PBEsol predicts that ordered Si₀.₅Ge₀.₂₅Sn₀.₂₅ (space group R3m) has a ΔEf of 0.11 eV per atom.
r2SCAN gives HfTi₂O (space group Cmmm) a ΔEf of -1.55 eV per atom.
r2SCAN gives Na₂BF₃(BF₄)₂ (space group P1) a ΔEf of -3.11 eV per atom.
PBEsol predicts that LiSnS2 (space group P-3m1) has a ΔEf of -0.73 eV per atom.